- Hf9W4Fe (P63/mmc): r²SCAN elastic constant (C11) 216 GPa, elastic constant (C12) 101 GPa, elastic constant (C13) 113 GPa, elastic constant (C33) 220 GPa, elastic constant (C44) 55.6 GPa
- Nb2FeRuSb2 (Pm): r²SCAN elastic constant (C11) 280 GPa, elastic constant (C12) 126 GPa, elastic constant (C13) 133 GPa, elastic constant (C22) 277 GPa, elastic constant (C23) 132 GPa, elastic constant (C33) 275 GPa
- palladium diphosphide (PdP2) (Pa-3): r²SCAN elastic constant (C11) 341 GPa, elastic constant (C12) 58.0 GPa, elastic constant (C44) 77.7 GPa
- BaMnAlF7 (C2/c): r²SCAN+U elastic constant (C11) 103 GPa, elastic constant (C12) 61.5 GPa, elastic constant (C13) 46.1 GPa, elastic constant (C22) 122 GPa, elastic constant (C23) 46.8 GPa, elastic constant (C33) 138 GPa
- Ba8V7O22 (C2/m): r²SCAN+U elastic constant (C44) 36.2 GPa, elastic constant (C55) 38.9 GPa, elastic constant (C66) 42.3 GPa, elastic constant (C15) 2.0 GPa, elastic constant (C25) -3.8 GPa, elastic constant (C35) -1.1 GPa
- V9O22 (P2_1/m): r²SCAN+U elastic constant (C46) 3.2 GPa
- KOH·4H2O (P21/c): r²SCAN+rVV10 elastic constant (C46) -2.3 GPa
- Zn2Mn3O8 (P6_3mc): r²SCAN+U and HSE06 elastic constant (C11) 343 GPa, elastic constant (C12) 130 GPa, elastic constant (C13) 106 GPa, elastic constant (C33) 208 GPa, elastic constant (C44) 43.0 GPa
- TaMnRu2 (P4/mmm): r²SCAN elastic constant (C11) 395 GPa, elastic constant (C12) 132 GPa, elastic constant (C13) 183 GPa, elastic constant (C33) 384 GPa, elastic constant (C44) 142 GPa, elastic constant (C66) 113 GPa
- Ti3MoPd (Cmcm): r²SCAN elastic constant (C44) 62.6 GPa, elastic constant (C55) 99.4 GPa, elastic constant (C66) 66.2 GPa
- CuMg14FeO16 (Pmmm): r²SCAN+U elastic constant (C44) 140 GPa, elastic constant (C55) 145 GPa, elastic constant (C66) 141 GPa
- tin(II) thiocyanate (Sn(SCN)2) (P-1): r²SCAN+rVV10 elastic constant (C45) 1.3 GPa, elastic constant (C46) 1.0 GPa, elastic constant (C56) 1.3 GPa
- CsKMo3O10 (P-1): r²SCAN elastic constant (C24) -1.3 GPa, elastic constant (C25) 2.5 GPa, elastic constant (C26) 2.2 GPa, elastic constant (C34) -5.3 GPa, elastic constant (C35) 3.4 GPa, elastic constant (C36) -4.3 GPa
- Gd6IrO12 (R-3): r²SCAN elastic constant (C11) 236 GPa, elastic constant (C12) 117 GPa, elastic constant (C13) 96.7 GPa, elastic constant (C33) 239 GPa, elastic constant (C44) 71.0 GPa, elastic constant (C14) -2.1 GPa
- Mg5Rh6P (Immm): r²SCAN elastic constant (C44) 80.6 GPa, elastic constant (C55) 81.0 GPa, elastic constant (C66) 63.8 GPa
- Pd6PtGa (P4/mmm): r²SCAN elastic constant (C11) 219 GPa, elastic constant (C12) 177 GPa, elastic constant (C13) 177 GPa, elastic constant (C33) 226 GPa, elastic constant (C44) 77.0 GPa, elastic constant (C66) 78.8 GPa
- Pb6LaO7Cl (C2/m): r²SCAN+rVV10 elastic constant (C46) -0.6 GPa
- CuSO4·3H2O (Cc): r²SCAN elastic constant (C11) 58.5 GPa, elastic constant (C12) 30.4 GPa, elastic constant (C13) 37.4 GPa, elastic constant (C22) 61.2 GPa, elastic constant (C23) 26.5 GPa, elastic constant (C33) 118 GPa
- RuGe (Pnma): r²SCAN elastic constant (C11) 333 GPa, elastic constant (C12) 169 GPa, elastic constant (C13) 180 GPa, elastic constant (C22) 245 GPa, elastic constant (C23) 115 GPa, elastic constant (C33) 353 GPa
- orthorhombic BaF2 (Pnma): r²SCAN elastic constant (C11) 86.4 GPa, elastic constant (C12) 38.6 GPa, elastic constant (C13) 44.8 GPa, elastic constant (C22) 91.2 GPa, elastic constant (C23) 48.4 GPa, elastic constant (C33) 110 GPa
- MgBeSn2P4 (I-4): r²SCAN elastic constant (C16) -0.8 GPa
- ZnFeSi2O6 (C2/c): r²SCAN+U elastic constant (C46) 3.1 GPa
- KLi4NbO5 (P-1): r²SCAN elastic constant (C24) -15.1 GPa, elastic constant (C25) 3.0 GPa, elastic constant (C26) -0.5 GPa, elastic constant (C34) -4.4 GPa, elastic constant (C35) 2.7 GPa, elastic constant (C36) -5.8 GPa
- Ba8PtAu3 (C222): r²SCAN elastic constant (C11) 24.3 GPa, elastic constant (C12) 8.4 GPa, elastic constant (C13) 11.8 GPa, elastic constant (C22) 20.9 GPa, elastic constant (C23) 8.7 GPa, elastic constant (C33) 31.0 GPa
- BiP (C2/m): r²SCAN+rVV10 elastic constant (C44) 8.7 GPa, elastic constant (C55) 9.2 GPa, elastic constant (C66) 5.2 GPa, elastic constant (C15) -2.6 GPa, elastic constant (C25) -0.1 GPa, elastic constant (C35) -9.9 GPa
- Ca2In9Ga (P4/mmm): r²SCAN elastic constant (C11) 55.2 GPa, elastic constant (C12) 37.7 GPa, elastic constant (C13) 33.8 GPa, elastic constant (C33) 59.5 GPa, elastic constant (C66) 20.6 GPa
- La2Rh3IrSi4 (P-4m2): r²SCAN elastic constant (C11) 264 GPa, elastic constant (C12) 121 GPa, elastic constant (C13) 87.4 GPa, elastic constant (C33) 161 GPa, elastic constant (C44) 104 GPa, elastic constant (C66) 129 GPa
- Ba3In2Si2 (Immm): r²SCAN elastic constant (C11) 85.4 GPa, elastic constant (C12) 14.9 GPa, elastic constant (C13) 18.9 GPa, elastic constant (C22) 58.0 GPa, elastic constant (C23) 22.1 GPa, elastic constant (C33) 67.9 GPa
- Y4PdCu3 (Pmm2): r²SCAN elastic constant (C44) 30.0 GPa, elastic constant (C55) 12.4 GPa, elastic constant (C66) 34.0 GPa
- ScTi2Ni9 (P4/mmm): r²SCAN elastic constant (C11) 271 GPa, elastic constant (C12) 158 GPa, elastic constant (C13) 153 GPa, elastic constant (C33) 276 GPa, elastic constant (C44) 124 GPa, elastic constant (C66) 127 GPa
- Li2CdSiO4 (Pmn2_1): r²SCAN elastic constant (C11) 201 GPa, elastic constant (C12) 81.3 GPa, elastic constant (C13) 79.8 GPa, elastic constant (C22) 112 GPa, elastic constant (C23) 37.2 GPa, elastic constant (C33) 159 GPa
- MgGe2 (R-3m): r²SCAN elastic constant (C11) 116 GPa, elastic constant (C12) 29.8 GPa, elastic constant (C13) 36.0 GPa, elastic constant (C33) 98.0 GPa, elastic constant (C44) 23.7 GPa, elastic constant (C14) -1.8 GPa